Calculated properties

Rb₃CeAc₂S₆ (space group C2/m)
functional: r2SCAN+rVV10
cerium site moment: 1.00 Bohr magnetons

amorphous C at 2.484 g/cm³
functional: r2SCAN+rVV10
remark: a learned potential made the glass
harmonic specific heat at 100 K: 0.108 J/(g K)
harmonic specific heat at 150 K: 0.245 J/(g K)
harmonic specific heat at 200 K: 0.406 J/(g K)
harmonic specific heat at 250 K: 0.573 J/(g K)
harmonic specific heat at 300 K: 0.734 J/(g K)
harmonic specific heat at 400 K: 1.02 J/(g K)